Calculated properties

According to r2SCAN, hexagonal Ti2PtLiIn2 (space group P-6m2, no. 187) (on the lattice of Ti2PtPdIn2) has a resistivity times mean free path, ρλ (along c) of 6.110 10⁻¹⁶ Ω m². According to r2SCAN, tetragonal Hf2TiNbGe2 (space group P-4m2, no. 115) has a resistivity times mean free path, ρλ (along c) of 19.87 10⁻¹⁶ Ω m².